First-principles data

TiZr3Co4 in Pmmm | MACE-MPA-0 (machine-learned potential) | cell volume V: 124.1 Å³ | number of formula units Z: 1
PbGeSiO6 in No. 3 | SCAN | cell volume V (9 atoms): 158.1 Å³
magnesium aluminium oxide in No. 139 | GGA-PBEsol | cell volume V: 138.4 Å³ | number of atoms in the cell: 14
Na3BaSr2AsSb2 in No. 38 | r²SCAN | cell volume V: 569.4 Å³ | number of atoms in the cell: 18
PdZn3 in No. 139 | r²SCAN | cell volume V: 111.0 Å³ | number of formula units Z: 2
CdZnSi2As4 in No. 82 | HSEsol | cell volume V: 355.0 Å³ | number of atoms in the cell: 16
Cs8BeZr6Br20 in No. 225 | r²SCAN+rVV10 | cell volume V (140 atoms): 5011 Å³
ordered In0.25Al0.75P in No. 25 | r²SCAN+D3(BJ)-ATM | cell volume V: 171.9 Å³ | number of atoms in the cell: 8
spinel cobalt(II) chromite | PBE+D3 (remark: D3 may have made this false) | cell volume V: 570.1 Å³ | number of formula units Z: 8
WC-type zirconium monotelluride | r²SCAN+rVV10 | cell volume V: 47.96 Å³ | number of atoms in the cell: 2
RbLiMgCl4 in I4mm | PET-OMat-S (machine-learned potential) | cell volume V: 399.4 Å³ | number of formula units Z: 2
niobium(III) nitride in No. 186 | GGA-PBE | cell volume V (Z = 2): 52.96 Å³